Simulation summary

| crystal | space group | theory | result |
|---|---|---|---|
| CsSiHS | P21/m | r²SCAN+rVV10 | volume of the unit cell 203.1 Å³; number of atoms in the cell 8 |
| Sc2Hf3N4 | P-3m1 | DFT-PBEsol | cell volume (Z = 1) 112.7 Å³ |
| rhombohedral Li3Ce3USe8 | R-3m | r²SCAN+rVV10 | unit cell volume (hexagonal axes, 45 atoms) 1190 Å³ |
| tetragonal Ni2CuSi | I4/mmm | DFT-PBEsol | unit-cell volume 85.41 Å³; number of formula units Z 2; volume per atom 10.68 Å³ |
| monoclinic Cd2Ge2AsP3 | C2 | DFT-r2SCAN | unit-cell volume (16 atoms) 369.9 Å³; volume per atom 23.12 Å³ |
| hexagonal Ti3Co3Ge2Si | P-6 | DFT-PBEsol | unit-cell volume 117.4 Å³; number of atoms in the cell 9 |
| K3Ni2F9 | P63/mmc | PBE+U | unit-cell volume 425.9 Å³; number of formula units Z 2 |
| 4H-SiC | P63mc | DFT-r2SCAN | volume of the conventional unit cell 83.15 Å³; number of atoms in the cell 8 |